We ran PBE+D3 on Cs2HfF6 (cesium hexafluorohafnate) (#164) and found that its unit cell volume (9 atoms) is 181.5 Å³. When Sc20O19 (I4/m) is calculated with r2SCAN+rVV10, the unit cell volume is 874.4 Å³ and the number of formula units Z is 2. We ran SevenNet-l3i5 (machine-learned potential) on Mg3CdS4 (P-43m) and found that its unit cell volume is 190.4 Å³ and its number of atoms in the cell is 8. We ran r2SCAN+U on MnVB2O6 (#2) and found that its unit cell volume (10 atoms) is 93.50 Å³. When AlSbOF4 (#4) is calculated with r²SCAN, the unit cell volume is 191.7 Å³ and the number of atoms in the cell is 14. When CrMoWC3 (#156) is calculated with GGA-PBEsol, the unit cell volume is 57.42 Å³ and the number of formula units Z is 1. When Zn5CaAs4 (#164) is calculated with BLYP, the unit cell volume (10 atoms) is 210.6 Å³ and the volume per atom is 21.06 Å³. We ran r²SCAN on RuFeP2 (#26) and found that its unit cell volume (Z = 2) is 99.04 Å³ and its volume per atom is 12.38 Å³. We ran r²SCAN on Hf2SnO5 (Cmmm) and found that its unit cell volume (Z = 2) is 221.1 Å³. When Zr3PtRh2Zn3 (P-62m) is calculated with AM05, the unit cell volume (Z = 1) is 148.9 Å³ and the volume per atom is 16.55 Å³. We ran r²SCAN on AlCoSc (#38) and found that its unit cell volume (24 atoms) is 373.2 Å³ and its volume per atom is 15.55 Å³. When InRbS2 (#15) is calculated with r2SCAN+rVV10, the unit cell volume (Z = 16) is 1884 Å³. We ran GGA-PBEsol on NbTaHf (#129) and found that its unit cell volume (Z = 2) is 113.0 Å³. When ZnMg2O3 (#63) is calculated with PET-OMat-S (machine-learned potential), the unit cell volume (Z = 4) is 277.0 Å³. We ran r²SCAN on Ag2PO4 (Fddd) and found that its unit cell volume (Z = 8) is 717.9 Å³. When SbF5 (antimony pentafluoride) (#9) is calculated with r2SCAN+D4, the unit cell volume is 340.8 Å³ and the number of atoms in the cell is 24. We ran GGA-PBEsol on ZrSnSe4 (I-4) and found that its unit cell volume is 364.4 Å³ and its number of atoms in the cell is 12. We ran GGA-PBEsol on Fe2Co3Pd3 (P4mm) and found that its unit cell volume (Z = 1) is 98.84 Å³. We ran PET-OMat-S (machine-learned potential) on HfTiO4 (R-3m) and found that its unit cell volume (hexagonal axes, 18 atoms) is 183.0 Å³. We ran r²SCAN on Ca3O2 (#63) and found that its unit cell volume is 3237 Å³ and its number of formula units Z is 32. When manganese metagermanate ilmenite is calculated with r2SCAN+U, the unit cell volume (hexagonal axes) is 314.1 Å³ and the number of atoms in the cell is 30. We ran GGA-PBEsol on Li2CdSiSe3Te (Cm) and found that its unit cell volume is 396.8 Å³ and its number of formula units Z is 2. We ran GFN1-xTB (tight binding) on Bi2Te (#164) and found that its unit cell volume (12 atoms) is 378.2 Å³ and its volume per atom is 31.51 Å³. When Cd5Cu (Cmmm) is calculated with PET-OMAD-S (machine-learned potential), the unit cell volume (Z = 2) is 224.9 Å³.